First-principles data

Cu₃F₉Rh (Cc) by r2SCAN meta-GGA → elastic stiffness constant C44 15.4 GPa, elastic stiffness constant C55 23.9 GPa, elastic stiffness constant C66 6.3 GPa, elastic stiffness constant C15 -3.5 GPa, elastic stiffness constant C25 -1.2 GPa, elastic stiffness constant C35 -5.3 GPa
PtB (R-3m) by r2SCAN meta-GGA → elastic stiffness constant C11 273 GPa, elastic stiffness constant C12 151 GPa, elastic stiffness constant C13 145 GPa, elastic stiffness constant C33 442 GPa, elastic stiffness constant C44 56.3 GPa, elastic stiffness constant C14 -19.4 GPa
CrO₆SeSr (C2) by r2SCAN meta-GGA → elastic stiffness constant C11 273 GPa, elastic stiffness constant C12 110 GPa, elastic stiffness constant C13 58.3 GPa, elastic stiffness constant C22 251 GPa, elastic stiffness constant C23 54.8 GPa, elastic stiffness constant C33 137 GPa
Mo₅PdV₆ (Immm) by r2SCAN meta-GGA → elastic stiffness constant C44 64.0 GPa, elastic stiffness constant C55 138 GPa, elastic stiffness constant C66 71.9 GPa
CoAsP (P21) by r2SCAN meta-GGA → elastic stiffness constant C46 -31.9 GPa
Ga₄Ir₅Mg (P4/mmm) by r2SCAN meta-GGA → elastic stiffness constant C11 365 GPa, elastic stiffness constant C12 161 GPa, elastic stiffness constant C13 151 GPa, elastic stiffness constant C33 344 GPa, elastic stiffness constant C44 88.4 GPa, elastic stiffness constant C66 102 GPa
Al₅S₈ (F4̄3m) by r2SCAN meta-GGA → elastic stiffness constant C11 104 GPa, elastic stiffness constant C12 55.3 GPa, elastic stiffness constant C44 31.6 GPa
ZrTi2Pt4Sb4 (I-42m) by r2SCAN meta-GGA → elastic stiffness constant C11 184 GPa, elastic stiffness constant C12 106 GPa, elastic stiffness constant C13 103 GPa, elastic stiffness constant C33 174 GPa, elastic stiffness constant C44 58.0 GPa, elastic stiffness constant C66 66.8 GPa
weberite-type Dy₃O₇Ta (C222₁) by r2SCAN meta-GGA → elastic stiffness constant C11 191 GPa, elastic stiffness constant C12 82.7 GPa, elastic stiffness constant C13 113 GPa, elastic stiffness constant C22 305 GPa, elastic stiffness constant C23 117 GPa, elastic stiffness constant C33 328 GPa
Hf6MnIn2 (P-62m) by r2SCAN meta-GGA → elastic stiffness constant C11 170 GPa, elastic stiffness constant C12 73.2 GPa, elastic stiffness constant C13 74.8 GPa, elastic stiffness constant C33 160 GPa, elastic stiffness constant C44 72.5 GPa
NdP5O14 (P21/c) by r2SCAN meta-GGA → elastic stiffness constant C11 119 GPa, elastic stiffness constant C12 18.2 GPa, elastic stiffness constant C13 37.9 GPa, elastic stiffness constant C22 96.0 GPa, elastic stiffness constant C23 38.0 GPa, elastic stiffness constant C33 134 GPa
C₃H₉Br₂N (P2₁/c) by r2SCAN+rVV10 → elastic stiffness constant C11 17.9 GPa, elastic stiffness constant C12 10.3 GPa, elastic stiffness constant C13 11.7 GPa, elastic stiffness constant C22 18.6 GPa, elastic stiffness constant C23 7.8 GPa, elastic stiffness constant C33 19.3 GPa
double perovskite Ca₂FeO₆Ta by r2SCAN+U → elastic stiffness constant C11 289 GPa, elastic stiffness constant C12 125 GPa, elastic stiffness constant C13 110 GPa, elastic stiffness constant C22 305 GPa, elastic stiffness constant C23 115 GPa, elastic stiffness constant C33 303 GPa
AgCa₂Ge₄Pd₃ (P4̄m2) by r2SCAN meta-GGA → elastic stiffness constant C11 129 GPa, elastic stiffness constant C12 55.6 GPa, elastic stiffness constant C13 89.1 GPa, elastic stiffness constant C33 131 GPa, elastic stiffness constant C44 30.1 GPa, elastic stiffness constant C66 18.4 GPa
Al₃Au₆Eu₂ (R3̄c) by r2SCAN meta-GGA → elastic stiffness constant C11 140 GPa, elastic stiffness constant C12 74.0 GPa, elastic stiffness constant C13 80.3 GPa, elastic stiffness constant C33 134 GPa, elastic stiffness constant C44 33.0 GPa, elastic stiffness constant C14 -9.4 GPa
NSSe₂Y₄ (P2/m) by r2SCAN meta-GGA → elastic stiffness constant C46 21.5 GPa
CaCu₂F₆ (C2/m) by r2SCAN meta-GGA → elastic stiffness constant C11 66.3 GPa, elastic stiffness constant C12 33.0 GPa, elastic stiffness constant C13 38.2 GPa, elastic stiffness constant C22 175 GPa, elastic stiffness constant C23 35.1 GPa, elastic stiffness constant C33 81.5 GPa
PdPt₃Ti₂ (Cmmm) by r2SCAN meta-GGA → elastic stiffness constant C44 110 GPa, elastic stiffness constant C55 123 GPa, elastic stiffness constant C66 111 GPa
B₆Ti₃V₂ (Cmmm) by r2SCAN meta-GGA → elastic stiffness constant C11 595 GPa, elastic stiffness constant C12 79.4 GPa, elastic stiffness constant C13 119 GPa, elastic stiffness constant C22 559 GPa, elastic stiffness constant C23 131 GPa, elastic stiffness constant C33 454 GPa
InPSc₂ (R3̄m) by r2SCAN meta-GGA → elastic stiffness constant C11 129 GPa, elastic stiffness constant C12 39.9 GPa, elastic stiffness constant C13 47.2 GPa, elastic stiffness constant C33 130 GPa, elastic stiffness constant C44 48.4 GPa, elastic stiffness constant C14 21.7 GPa
YRu2CP (Cmcm) by r2SCAN meta-GGA → elastic stiffness constant C44 66.1 GPa, elastic stiffness constant C55 100 GPa, elastic stiffness constant C66 80.6 GPa
Co₂Sc₂Zn (C2/c) by r2SCAN meta-GGA → elastic stiffness constant C46 4.3 GPa
MgIn6Sn (P4/mmm) by r2SCAN meta-GGA → elastic stiffness constant C11 47.9 GPa, elastic stiffness constant C12 41.1 GPa, elastic stiffness constant C13 45.2 GPa, elastic stiffness constant C33 43.7 GPa, elastic stiffness constant C44 5.8 GPa, elastic stiffness constant C66 11.4 GPa
AsC₂PV₄ (P6̄m2) by r2SCAN meta-GGA → elastic stiffness constant C11 380 GPa, elastic stiffness constant C12 122 GPa, elastic stiffness constant C13 162 GPa, elastic stiffness constant C33 387 GPa, elastic stiffness constant C44 192 GPa
CuC4N2H4Cl2 (C2/m) by r2SCAN+rVV10 → elastic stiffness constant C11 40.9 GPa, elastic stiffness constant C12 12.2 GPa, elastic stiffness constant C13 10.4 GPa, elastic stiffness constant C22 159 GPa, elastic stiffness constant C23 17.4 GPa, elastic stiffness constant C33 33.3 GPa
MnPd₃Pt₄ (C2/m) by r2SCAN meta-GGA → elastic stiffness constant C44 79.7 GPa, elastic stiffness constant C55 47.1 GPa, elastic stiffness constant C66 52.8 GPa, elastic stiffness constant C15 8.4 GPa, elastic stiffness constant C25 -18.5 GPa, elastic stiffness constant C35 9.7 GPa
Tm6Ni2Sn (Immm) by r2SCAN meta-GGA → elastic stiffness constant C11 107 GPa, elastic stiffness constant C12 37.0 GPa, elastic stiffness constant C13 57.5 GPa, elastic stiffness constant C22 108 GPa, elastic stiffness constant C23 44.0 GPa, elastic stiffness constant C33 107 GPa
Ge₂IrLa (Cmcm) by r2SCAN meta-GGA → elastic stiffness constant C11 164 GPa, elastic stiffness constant C12 73.2 GPa, elastic stiffness constant C13 72.4 GPa, elastic stiffness constant C22 197 GPa, elastic stiffness constant C23 99.4 GPa, elastic stiffness constant C33 176 GPa
F₇IPb₄ (Cmcm) by r2SCAN meta-GGA → elastic stiffness constant C44 16.7 GPa, elastic stiffness constant C55 27.6 GPa, elastic stiffness constant C66 13.5 GPa
Ca₃InPd₈ (R3m) by r2SCAN meta-GGA → elastic stiffness constant C11 164 GPa, elastic stiffness constant C12 85.1 GPa, elastic stiffness constant C13 77.8 GPa, elastic stiffness constant C33 177 GPa, elastic stiffness constant C44 33.0 GPa, elastic stiffness constant C14 -5.9 GPa
AlGeMg (Pnma) by r2SCAN meta-GGA → elastic stiffness constant C11 101 GPa, elastic stiffness constant C12 41.0 GPa, elastic stiffness constant C13 53.5 GPa, elastic stiffness constant C22 110 GPa, elastic stiffness constant C23 51.9 GPa, elastic stiffness constant C33 95.5 GPa
AuNi₂Se₄ (P1̄) by r2SCAN meta-GGA → elastic stiffness constant C44 6.8 GPa, elastic stiffness constant C55 13.4 GPa, elastic stiffness constant C66 17.1 GPa, elastic stiffness constant C14 9.1 GPa, elastic stiffness constant C15 -2.7 GPa, elastic stiffness constant C16 5.0 GPa